We ran r2SCAN+U on the (11-20) surface of NiTiO3 (space group R3c) (ending in O over O and O) and found that its magnetic moment within the atomic spheres of the uppermost Ni atoms is 1.65 Bohr magnetons.
We ran r2SCAN on the delafossite YbAgO$_{2}$(0001) surface (outermost layer half a layer of Ag, subsurface O) and found that its magnetic moment within the atomic spheres of the uppermost Yb atoms is 0.90 Bohr magnetons.
When the triclinic RbMnO$_{2}$(010) surface (space group #2) (outermost layer Rb, subsurface Rb and 3 O) is calculated with r2SCAN+U, the magnetic moment within the atomic spheres of the uppermost Mn atoms is 3.23 Bohr magnetons.
We ran r2SCAN on the orthorhombic EuGe$_{2}$(111) surface (space group #65) (outermost layer Ge, subsurface Eu) and found that its magnetic moment within the atomic spheres of the uppermost Eu atoms is 6.81 Bohr magnetons.
When the orthorhombic ZrMnSi(001) surface (space group #62) (outermost layer Zr, subsurface Si) is calculated with r2SCAN, the magnetic moment within the atomic spheres of the uppermost Mn atoms is 3.73 Bohr magnetons.
We ran r2SCAN+U on the monoclinic Ti$_{3}$O$_{5}$(20$\bar{1}$) surface (space group #12) (outermost layer O, subsurface Ti$_{2}$O$_{2}$) and found that its magnetic moment within the atomic spheres of the uppermost Ti atoms is 0.59 Bohr magnetons.
When the (001) surface of Mg2VO4 (space group I41/amd) (ending in half a plane of Mg2O4 over V and Mg2O4) is calculated with r2SCAN+U, the magnetic moment within the atomic spheres of the uppermost V atoms is 0.01 Bohr magnetons.
When the perovskite YRuO$_{3}$(100) surface (outermost layer 2 O, subsurface Y) is calculated with r2SCAN, the magnetic moment within the atomic spheres of the uppermost Ru atoms is 1.46 Bohr magnetons.
We ran r2SCAN+U on the trigonal BaMnIrO$_{6}$(0001) surface (space group #149) (outermost layer half a layer of Ba, subsurface 3 O) and found that its magnetic moment within the atomic spheres of the uppermost Mn atoms is 2.55 Bohr magnetons and its magnetic moment within the atomic spheres of the uppermost Ir atoms is 1.06 Bohr magnetons.
We ran r2SCAN on the tetragonal MnCo$_{2}$Al$_{3}$(100) surface (space group #123) (outermost layer half a layer of MnCo$_{2}$, subsurface 3 Al) and found that its magnetic moment within the atomic spheres of the uppermost Mn atoms is 4.11 Bohr magnetons and its magnetic moment within the atomic spheres of the uppermost Co atoms is 1.49 Bohr magnetons.
We ran r2SCAN on the cubic UPt$_{4}$Au(110) surface (space group #216) (outermost layer half a layer of Pt, subsurface UPt$_{2}$Au) and found that its magnetic moment within the atomic spheres of the uppermost U atoms is 1.94 Bohr magnetons.
When the (010) surface of perovskite SrIrO3 (space group Pnma) (ending in half a plane of Ir over O) is calculated with r2SCAN, the magnetic moment within the atomic spheres of the uppermost Ir atoms is 0.31 Bohr magnetons.
We ran r2SCAN on the (100) surface of UAs2 (space group P4/nmm) (ending in UAs2 over UAs2) and found that its magnetic moment within the atomic spheres of the uppermost U atoms is 2.05 Bohr magnetons.
When the rhombohedral NaVSe$_{2}$(10$\bar{1}$4) surface (space group #166) (outermost layer Se, subsurface NaV) is calculated with r2SCAN, the magnetic moment within the atomic spheres of the uppermost V atoms is 1.73 Bohr magnetons.